Calculations on the point defect Al_Sn in monoclinic Zn3SnPN5 in P2_1, no. 4 with r²SCAN+rVV10, against HSE06's band edges yield an aluminum acceptor ionization energy of 0.42 eV and a depth of the defect's deepest level from the nearer band edge of 0.42 eV.